{"compound": "Cu2MnZrTe4", "space_group": "Fmm2", "method": "DFT (r2SCAN)", "volume of the unit cell [Å³]": 942.8, "number of formula units Z": 4, "volume per atom [Å³]": 29.46}
{"compound": "CaNb2O6 (calcium metaniobate)", "space_group": "P21/c", "method": "DFT (r2SCAN)", "volume of the conventional unit cell (36 atoms) [Å³]": 447.5, "volume per atom [Å³]": 12.43}
{"compound": "Li3TlTe3", "space_group": "Pm-3m", "method": "revPBE", "conventional cell volume [Å³]": 229.5, "number of atoms in the cell": 7}
{"compound": "AuAg", "space_group": "P-6m2", "method": "vdW-DF", "unit cell volume (Z = 1) [Å³]": 37.51}
{"compound": "wurtzite aluminum phosphide", "method": "DFT (r2SCAN)", "conventional cell volume (Z = 2) [Å³]": 82.28}
{"compound": "Hf2SnO", "space_group": "Fdd2", "method": "PET-OMat-S (machine-learned potential)", "unit cell volume (32 atoms) [Å³]": 583.9}
{"compound": "YRh2AlGe", "space_group": "P4/nmm", "method": "DFT (PBEsol)", "conventional cell volume (Z = 2) [Å³]": 172.4}
{"compound": "La2ScAlO6", "space_group": "C2/m", "method": "DFT (r2SCAN)", "unit cell volume [Å³]": 241.2, "number of atoms in the cell": 20, "volume per atom [Å³]": 12.06}
{"compound": "PbBiFeTiO6", "space_group": "Imm2", "method": "DFT (PBEsol)", "cell volume [Å³]": 262.9, "number of formula units Z": 2, "volume per atom [Å³]": 13.15}
{"compound": "SiN (silicon mononitride)", "space_group": "Pnnm", "method": "DFT (r2SCAN)", "cell volume V [Å³]": 99.76, "number of formula units Z": 4}
{"compound": "In4SbAs3", "space_group": "I-42m", "method": "DFT (PBE)", "cell volume (16 atoms) [Å³]": 395.4}
{"compound": "Ba2Sn3", "space_group": "Immm", "method": "PET-OMat-S (machine-learned potential)", "unit-cell volume (Z = 2) [Å³]": 369.2}